First-principles data

We ran DFT (r2SCAN) on KNpO₁₁N₃ (space group C2/c) and found that its bulk-to-shear modulus ratio is 3.16, its longitudinal speed of sound is 2.41 km/s, its vt is 1.14 km/s, its average sound speed v_avg is 1.28 km/s, its θ_Debye is 157 K and its minimal lattice thermal conductivity (k_min) is 0.44 W/(m·K).
When Al₁₅Au₃Cu₂La₅ (space group I4mm) is calculated with DFT (r2SCAN) (remark: metallic, and in good metals electrons carry most of the heat), the bulk-to-shear modulus ratio is 1.61, the longitudinal speed of sound is 5.24 km/s, the vt is 3.05 km/s, the average sound speed v_avg is 3.39 km/s, the θ_Debye is 369 K and the minimal lattice thermal conductivity (k_min) is 0.85 W/(m·K).
When In₂Ag₃ (space group P3̄m1) is calculated with DFT (r2SCAN) (remark: metallic, and in good metals electrons carry most of the heat), the bulk-to-shear modulus ratio is 3.45, the longitudinal speed of sound is 3.45 km/s, the vt is 1.58 km/s, the average sound speed v_avg is 1.78 km/s, the θ_Debye is 192 K and the minimal lattice thermal conductivity (k_min) is 0.48 W/(m·K).
We ran DFT (r2SCAN) on AgRhMg₆ (space group I4/mmm) (remark: metallic, and in good metals electrons carry most of the heat) and found that its bulk-to-shear modulus ratio is 1.70, its longitudinal speed of sound is 5.10 km/s, its vt is 2.93 km/s, its average sound speed v_avg is 3.25 km/s, its θ_Debye is 362 K and its minimal lattice thermal conductivity (k_min) is 0.85 W/(m·K).
We ran DFT (r2SCAN) on ZrCu₂Ca₂S₅ (space group C2/m) and found that its bulk-to-shear modulus ratio is 1.97, its longitudinal speed of sound is 5.20 km/s, its vt is 2.86 km/s, its average sound speed v_avg is 3.19 km/s, its θ_Debye is 353 K and its minimal lattice thermal conductivity (k_min) is 0.84 W/(m·K).
We ran DFT (r2SCAN) on β-lanthanum scandium borate (space group R32) and found that its bulk-to-shear modulus ratio is 3.39, its longitudinal speed of sound is 7.67 km/s, its vt is 3.53 km/s, its average sound speed v_avg is 3.98 km/s, its θ_Debye is 530 K and its minimal lattice thermal conductivity (k_min) is 1.6 W/(m·K).
When In₄NiEu (space group Cmcm) is calculated with DFT (r2SCAN) (remark: metallic, and in good metals electrons carry most of the heat), the bulk-to-shear modulus ratio is 1.80, the longitudinal speed of sound is 3.63 km/s, the vt is 2.05 km/s, the average sound speed v_avg is 2.28 km/s, the θ_Debye is 240 K and the minimal lattice thermal conductivity (k_min) is 0.54 W/(m·K).
When InZnAg₂Sr (space group Imm2) is calculated with DFT (r2SCAN) (remark: metallic, and in good metals electrons carry most of the heat), the bulk-to-shear modulus ratio is 3.78, the longitudinal speed of sound is 3.32 km/s, the vt is 1.47 km/s, the average sound speed v_avg is 1.66 km/s, the θ_Debye is 173 K and the minimal lattice thermal conductivity (k_min) is 0.43 W/(m·K).
When NiSbAsO₆ (space group P3̄1c) is calculated with r2SCAN+U, the bulk-to-shear modulus ratio is 1.94, the longitudinal speed of sound is 6.65 km/s, the vt is 3.68 km/s, the average sound speed v_avg is 4.10 km/s, the θ_Debye is 556 K and the minimal lattice thermal conductivity (k_min) is 1.6 W/(m·K).
We ran DFT (r2SCAN) on Ni₄Ca₂SiP₃ (space group P4mm) (remark: metallic, and in good metals electrons carry most of the heat) and found that its bulk-to-shear modulus ratio is 1.60, its longitudinal speed of sound is 6.67 km/s, its vt is 3.90 km/s, its average sound speed v_avg is 4.32 km/s, its θ_Debye is 530 K and its minimal lattice thermal conductivity (k_min) is 1.4 W/(m·K).
When C₂H₃CdCl₂N₃S (space group P2₁/c) is calculated with r2SCAN+rVV10, the bulk-to-shear modulus ratio is 2.34, the longitudinal speed of sound is 3.40 km/s, the vt is 1.77 km/s, the average sound speed v_avg is 1.98 km/s, the θ_Debye is 243 K and the minimal lattice thermal conductivity (k_min) is 0.66 W/(m·K).
We ran DFT (r2SCAN) on ZnY₆Ge₂S₁₄ (space group P3) and found that its bulk-to-shear modulus ratio is 2.19, its longitudinal speed of sound is 5.03 km/s, its vt is 2.68 km/s, its average sound speed v_avg is 3.00 km/s, its θ_Debye is 323 K and its minimal lattice thermal conductivity (k_min) is 0.76 W/(m·K).
We ran DFT (r2SCAN) on Al₂PtIrMn₂Ti₂ (space group P4̄m2) (remark: metallic, and in good metals electrons carry most of the heat) and found that its bulk-to-shear modulus ratio is 1.90, its longitudinal speed of sound is 5.64 km/s, its vt is 3.14 km/s, its average sound speed v_avg is 3.50 km/s, its θ_Debye is 431 K and its minimal lattice thermal conductivity (k_min) is 1.1 W/(m·K).
We ran DFT (r2SCAN) on Zn₂PdSc₃ (space group P3̄m1) (remark: metallic, and in good metals electrons carry most of the heat) and found that its bulk-to-shear modulus ratio is 2.13, its longitudinal speed of sound is 5.20 km/s, its vt is 2.79 km/s, its average sound speed v_avg is 3.12 km/s, its θ_Debye is 353 K and its minimal lattice thermal conductivity (k_min) is 0.87 W/(m·K).
We ran DFT (r2SCAN) on La4Pt2Au3 (space group P-3m1) (remark: metallic, and in good metals electrons carry most of the heat) and found that its bulk-to-shear modulus ratio is 3.82, its longitudinal speed of sound is 2.91 km/s, its vt is 1.28 km/s, its average sound speed v_avg is 1.45 km/s, its θ_Debye is 148 K and its minimal lattice thermal conductivity (k_min) is 0.36 W/(m·K).
We ran DFT (r2SCAN) on Au₂MgY₂ (space group P4/mbm) (remark: metallic, and in good metals electrons carry most of the heat) and found that its bulk-to-shear modulus ratio is 3.92, its longitudinal speed of sound is 3.59 km/s, its vt is 1.57 km/s, its average sound speed v_avg is 1.77 km/s, its θ_Debye is 184 K and its minimal lattice thermal conductivity (k_min) is 0.45 W/(m·K).
When Pd₂NdO₄ (space group I4₁/a) is calculated with DFT (r2SCAN) (remark: metallic, and in good metals electrons carry most of the heat), the bulk-to-shear modulus ratio is 3.45, the longitudinal speed of sound is 5.32 km/s, the vt is 2.43 km/s, the average sound speed v_avg is 2.74 km/s, the θ_Debye is 351 K and the minimal lattice thermal conductivity (k_min) is 1.0 W/(m·K).
We ran DFT (r2SCAN) on V₂PdSrO₈ (space group P3̄m1) and found that its bulk-to-shear modulus ratio is 4.23, its longitudinal speed of sound is 5.22 km/s, its vt is 2.21 km/s, its average sound speed v_avg is 2.50 km/s, its θ_Debye is 304 K and its minimal lattice thermal conductivity (k_min) is 0.89 W/(m·K).
When Al₂TeS₂ (space group I4₁md) is calculated with r2SCAN+rVV10, the bulk-to-shear modulus ratio is 1.38, the longitudinal speed of sound is 4.48 km/s, the vt is 2.72 km/s, the average sound speed v_avg is 3.01 km/s, the θ_Debye is 305 K and the minimal lattice thermal conductivity (k_min) is 0.64 W/(m·K).
We ran r2SCAN+rVV10 on CdS (cadmium sulfide) (space group R3m) and found that its bulk-to-shear modulus ratio is 3.94, its longitudinal speed of sound is 4.20 km/s, its vt is 1.83 km/s, its average sound speed v_avg is 2.06 km/s, its θ_Debye is 210 K and its minimal lattice thermal conductivity (k_min) is 0.51 W/(m·K). Experimentally, CdS (P63mc) has a Debye temperature of 210 K (300 K). Experimentally, CdS (hexagonal, point group 6mm, P63mc) has a transverse speed of sound of 1800 m/s (single crystal, shear mode). Experimentally, CdS (wurtzite, P63mc) has a longitudinal speed of sound of 4.24 km/s.
We ran r2SCAN+rVV10 on Ba2Au3GaSb4 (space group P-4m2) (remark: metallic, and in good metals electrons carry most of the heat) and found that its bulk-to-shear modulus ratio is 3.23, its longitudinal speed of sound is 3.25 km/s, its vt is 1.52 km/s, its average sound speed v_avg is 1.71 km/s, its θ_Debye is 170 K and its minimal lattice thermal conductivity (k_min) is 0.39 W/(m·K).
We ran r2SCAN+rVV10 on EuTlPS₄ (space group Pnma) and found that its bulk-to-shear modulus ratio is 2.45, its longitudinal speed of sound is 3.01 km/s, its vt is 1.55 km/s, its average sound speed v_avg is 1.74 km/s, its θ_Debye is 178 K and its minimal lattice thermal conductivity (k_min) is 0.40 W/(m·K).
When Ti₂ZrHfAs₂ (space group I4mm) is calculated with DFT (r2SCAN) (remark: metallic, and in good metals electrons carry most of the heat), the bulk-to-shear modulus ratio is 1.91, the longitudinal speed of sound is 5.55 km/s, the vt is 3.08 km/s, the average sound speed v_avg is 3.43 km/s, the θ_Debye is 394 K and the minimal lattice thermal conductivity (k_min) is 0.97 W/(m·K).
We ran DFT (r2SCAN) on AlY₃O₆ (space group Cmc2₁) and found that its bulk-to-shear modulus ratio is 2.15, its longitudinal speed of sound is 7.06 km/s, its vt is 3.78 km/s, its average sound speed v_avg is 4.22 km/s, its θ_Debye is 534 K and its minimal lattice thermal conductivity (k_min) is 1.5 W/(m·K).